Task: estimate the r2SCAN+rVV10 result for rhombohedral K2 Pt3 Se6 Sn1 (R$\bar{3}$m, #166).
Answer: ρ 6.78 g/cc, energy relative to the most stable decomposition products 26 meV atom⁻¹ and cohesive energy (E$_{coh}$) 4.06 eV atom⁻¹